Calculated properties

| crystal | space group | method | remark | result |
|---|---|---|---|---|
| TlAuTe₂ | P4/mbm | DFT (r2SCAN) | - | total spin moment 0.00 μB per formula unit |
| NiCu | P3̄m1 | DFT (r2SCAN) | - | total moment μ_tot 0.00 μB per formula unit |
| MgCdTi₄O₈ | F4̄3m | rSCAN | another spin order may be lower | magnetic moment 3.93 μB per formula unit |
| LiTaN₂ | I4̄2d | DFT (r2SCAN) | - | net magnetic moment 0.00 μB per formula unit |
| Zn₃GaN₃ | R3m | DFT (r2SCAN) | - | net magnetic moment 0.00 μB/formula unit |
| LaEuH₅ | I4₁md | DFT (r2SCAN) | - | total magnetic moment 6.91 μB/formula unit |
| Li₂PbCrO₄ | I4̄2m | OFR2 | another spin order may be lower | magnetic moment per formula unit 2.0 μB |
| Fe₄HgBi₁₂ | Im3̄ | DFT-PBE | - | total spin moment 0.00 μB per formula unit |
| HgSnBr2F4 | I-4m2 | r2SCAN+rVV10 | - | magnetic moment 0.00 μB/formula unit |
| Ca₆PbN₂Se | Fm3̄m | hybrid DFT (HSE06) | - | magnetic moment 0.00 μB/formula unit |
| NaIO₂F₂ | Cmcm | DFT (r2SCAN) | - | total magnetic moment 0.00 μB/formula unit |
| YTiAl₂O₆ | R3 | DFT-PBEsol | another spin order may be lower | net moment 1.0 μB/formula unit |
| Ta₂PtBe₂ | P4/mbm | DFT (r2SCAN) | - | magnetic moment 0.00 μB per formula unit |
| AgBiMnTeO₆ | P2₁ | hybrid DFT (HSE06) | - | net moment per formula unit 0.00 μB |
| CdZn₃Se₄ | P4̄3m | r2SCANh | - | net magnetic moment 0.00 μB per formula unit |
| K₂GeTe₃O₁₂ | R3̄m | DFT (r2SCAN) | - | magnetic moment per formula unit 0.00 μB |
| niobium oxide phosphate | P4/n | r2SCAN+rVV10 | - | magnetic moment per formula unit 0.00 μB |
| Tl₂HfMo₃O₁₂ | R32 | r2SCAN+U | - | magnetic moment 0.00 μB/formula unit |
| GdNi₂P₂ | I4/mmm | MVS | other calculations of this phase find no net moment | magnetic moment 6.98 μB per formula unit |
| YTiSi | P4/nmm | DFT (r2SCAN) | - | net moment per formula unit 0.44 μB |
| VW₂MnB₄ | Imm2 | DFT (r2SCAN) | - | total moment μ_tot 0.00 μB per formula unit |
| defect chalcopyrite manganese selenogallate | - | B3LYP | other calculations of this phase find no net moment | total spin moment 5.00 μB per formula unit |
| O3-sodium titanium disulfide | - | DFT (r2SCAN) | other calculations of this phase find no net moment | magnetic moment per formula unit 0.99 μB |
| FeV3O6 | R3 | r2SCAN+U | - | total magnetic moment per formula unit 1.0 μB |